Calculated properties

r2SCAN meta-GGA predicts that Ga₃Nb₄Ta (I4/mcm, tetragonal) has a density of states at the Fermi energy including spin-orbit interaction of 0.58 per eV per atom.